First-principles data

Calculations on CuHg2GaS4 in C2 with PBEsol yield a cell volume V of 345.3 Å³, a number of formula units Z of 2 and a volume per atom of 21.58 Å³.

Calculations on Ba2MoTcO6 in P4/mmm with r2SCAN yield a conventional cell volume (10 atoms) of 132.4 Å³.

With r2SCAN, we obtain for Cd₅SeTe₄ in I4̄, #82 a unit-cell volume of 677.8 Å³ and a number of atoms in the cell of 20.

With r2SCAN+rVV10, we obtain for HfS in P6₃mc, #186 a volume of the unit cell of 82.22 Å³ and a number of formula units Z of 2.

With r2SCAN, we obtain for Hf₇Ta(P₂O₇)₈ in P1, #1 a conventional cell volume (80 atoms) of 1175 Å³.

Calculations on YCuGeS₃ in P2₁/m, #11 with PET-MAD-S 1.6 (machine-learned potential) yield a cell volume V of 253.6 Å³ and a number of formula units Z of 2.

With PBEsol, we obtain for KY₃S₃TeSe in P6̄, #174 a unit cell volume of 352.5 Å³ and a number of atoms in the cell of 9.

With PET-OMat-S (machine-learned potential), we obtain for CdHgBe2Te4 in P3m1 a conventional cell volume (8 atoms) of 234.6 Å³.

With r2SCAN+rVV10, we obtain for Hf₂Mn₃Fe in P6₃/mmc, #194 a unit-cell volume of 188.8 Å³, a number of formula units Z of 2 and a volume per atom of 15.73 Å³.

With PBEsol, we obtain for ZnCd₃S₃Se in Cm, #8 a volume of the conventional unit cell of 386.1 Å³, a number of formula units Z of 2 and a volume per atom of 24.13 Å³.

With PET-OMAD-S (machine-learned potential), we obtain for Sc₄AuAg₂Cd in R3̄m, #166 a unit cell volume (hexagonal axes, Z = 3) of 470.5 Å³.

Calculations on CrMoPt₈ in P4/m, #83 with PET-OMat-S (machine-learned potential) yield a unit-cell volume of 152.1 Å³ and a number of atoms in the cell of 10.

Calculations on cubic AgTaO₃ with r2SCAN yield a unit cell volume (Z = 1) of 62.25 Å³.

With mBEEF, we obtain for C49 ZrSi₂ a unit-cell volume of 197.9 Å³, a number of formula units Z of 4 and a volume per atom of 16.49 Å³.

With PBEsol, we obtain for AgCuGa₂Te₃Se in Cm, #8 a cell volume V (Z = 2) of 430.0 Å³.

Calculations on BaLi₄As₂ in R3̄m, #166 with r2SCAN yield a unit-cell volume (hexagonal axes) of 431.9 Å³ and a number of atoms in the cell of 21.

With r2SCAN, we obtain for Tm₅Cd₃ in P6₃/mcm, #193 a volume of the conventional unit cell of 425.6 Å³ and a number of formula units Z of 2.

Calculations on Cs₄NaLiSb₂Cl₁₂ in I4/mmm, #139 with MACE-MPA-0 (machine-learned potential) yield a unit-cell volume of 1309 Å³, a number of atoms in the cell of 40 and a volume per atom of 32.71 Å³.

Calculations on TiVFeRu in P4mm, #99 with r2SCAN yield a cell volume of 53.44 Å³, a number of atoms in the cell of 4 and a volume per atom of 13.36 Å³.

With revTPSS, we obtain for rock-salt ScSb in Fm3̄m, #225 a unit cell volume of 199.2 Å³, a number of formula units Z of 4 and a volume per atom of 24.90 Å³.

With r2SCAN, we obtain for Ca₂Ni₁₆Ga in R3m, #160 a conventional cell volume (hexagonal axes, Z = 3) of 710.8 Å³.

With r2SCAN, we obtain for Rh2(TeO3)3 in Pnma a volume of the conventional unit cell (56 atoms) of 793.5 Å³.

Calculations on Rb₂GeSe₃ in P1̄, #2 with r2SCAN yield a unit-cell volume (Z = 2) of 419.3 Å³.

With r2SCAN, we obtain for In₃Al₂P₄Sb in Imm2, #44 a conventional cell volume of 503.5 Å³ and a number of atoms in the cell of 20.